Simulation summary

Task: estimate the derived from the RPA on the spins' coupling (on r2SCAN+U's orbitals) result for NiFe2O4 [P4122].
Answer: magnitude of the RPA energy difference between FM and the most stable non-FM spin configuration 205 meV per magnetic atom